DFT results

PBEsol+DMFT gives orthorhombic CrVB4 (Pmmm) an electronic specific heat coefficient Cel/T of 17.568 mJ/(mol K²).

r2SCAN gives YPdIn (Pnma) a formation energy relative to the convex hull of 29 meV per atom, a cohesive energy of 4.41 eV/atom, an electronic DOS g(EF) of 0.49 per eV per atom, a bare electronic specific heat coefficient γ of 3.51 mJ/(mol K²) and a density ρ of 7.84 g/cm^3.